Ni2O(PO4) (space group I41/amd) was studied in r²SCAN+U, where its magnetization equals 0.42 T and its Fermi-level spin polarization equals 100 %.